Calculated properties

Formula, Space group, System, Functional, Result
tetragonal LuZrZnCd, "I4/mmm, tetragonal", -, vdW-DF-cx, E_form -0.2 eV/atom
rhombohedral ordered HgSe₀.₇₅Te₀.₂₅, "R3m, rhombohedral", (11-20)-plane biaxial strain: -1.2%, Stillinger-Weber (force field), lowest ω_opt(Γ) (< 0 if imaginary) 28.64 cm⁻¹
hexagonal HfRh₆Ge₃P, "P-6m2, hexagonal", -, r²SCAN, Im ε_inter at ħω = 3 eV 15; Im ε_inter at ħω = 5 eV 10
monoclinic GaAl₂Te₃, "C2/m, monoclinic", -, r2SCAN+rVV10, ⟨V_Bader⟩(Ga) 22.8 Å³; ⟨V_Bader⟩(Al) 10.4 Å³; ⟨V_Bader⟩(Te) 46.7 Å³
orthorhombic RbAg₂Hg₂F₇, "Immm, orthorhombic", -, r²SCAN, average Bader charge of Rb 0.92 e; average Bader charge of Ag 0.77 e; average Bader charge of Hg 1.31 e; average Bader charge of F -0.72 e
cubic Fr₂YAgCl₆, "Fm-3m, cubic", -, r2SCAN+rVV10, frequency of the uppermost Cl NQR line 5.81 MHz
cubic ScZrRuPt, "F-43m, cubic", -, LDA, density of states within about 0.2 eV of the Fermi energy 0.725 states/eV per atom; mean Fermi velocity ⟨v_F⟩ 4.433 10⁵ m/s; elastic modulus C11 176.2 GPa; elastic modulus C12 190.1 GPa; elastic modulus C44 66.08 GPa
orthorhombic CaCl2, Pnnm, electrons, HSE06 + spin-orbit coupling, maximum PF/τ at 300 K 8.8 ×10¹⁰ W/(m K² s); maximum PF/τ at 600 K 31 ×10¹⁰ W/(m K² s); maximum PF/τ at 900 K 55 ×10¹⁰ W/(m K² s)